Th3Ni3Sb4 (space group R3m)
functional: DFT (r2SCAN)
energy of the cheapest swap of two unlike atoms: 0.39 eV

tetragonal Co-Pd-Ni compound Co₂PdNi(100) (space group I4̄m2), 7.3 Å thick layer
functional: PET-OMat-S (machine-learned potential)
surface energy: 2.11 J/m²

tetragonal Nb-Co-Ir compound Nb₂CoIr₉ (space group P4/mmm)
functional: hybrid DFT (HSE06)
calculated band gap: 0.00 eV

monoclinic Sc₄GeTe₄ (space group C2/m)
functional: HSE06 + SOC
undoped Seebeck coefficient with scattering by density of states (300 K): 12 μV/K
undoped Seebeck coefficient with scattering by density of states (600 K): 26 μV/K
undoped Seebeck coefficient with scattering by density of states (900 K): 30 μV/K